Calculated properties

r2SCAN gives Zn5La6 (space group Immm, No. 71) a unscreened plasma energy of free electrons of 2.92 eV, a least unscreened plasma energy over polarisations of 2.72 eV, a lowest plasmon of 11.68 eV, a plasmonic quality −ε1/ε2 at 633 nm of 0.33, a sunlight absorbed by an opaque piece of 38 % and a daylight through a 10 nm film of 24 %.

r2SCAN gives Sn4IrRh3Ca2 (space group P-4m2, No. 115) a unscreened plasma energy of free electrons of 3.78 eV, a least unscreened plasma energy over polarisations of 2.65 eV, a lowest plasmon of 13.77 eV, a plasmonic quality −ε1/ε2 at 633 nm of 0.58, a sunlight absorbed by an opaque piece of 38 % and a daylight through a 10 nm film of 36 %.